Calculated properties

Task: estimate the r2SCAN meta-GGA result for hexagonal GdPd$_{2}$Al$_{3}$ [P6/mmm].
Answer: ρλ along the worst axis 15.3 ×10⁻¹⁶ Ω m²

Task: estimate the r2SCAN meta-GGA result for rhombohedral Sc$_{4}$Rh$_{2}$AuIn [R$\bar{3}$m].
Answer: formation energy -0.80 eV atom⁻¹